V3CrS6 (P1)
functional: DFT-r2SCAN
energy above hull: 37 meV/atom
cohesive energy: 4.67 eV/atom
states at Fermi level: 0.20 per eV per atom
unenhanced Sommerfeld coefficient: 4.8 mJ/(mol K²)
density: 3.83 g/cm³

La3Ag2 (P4/mmm)
functional: DFT-r2SCAN
energy above hull: 4 meV/atom
cohesive energy: 3.72 eV/atom
states at Fermi level: 0.91 per eV per atom
unenhanced Sommerfeld coefficient: 10.65 mJ/(mol K²)
density: 7.02 g/cm³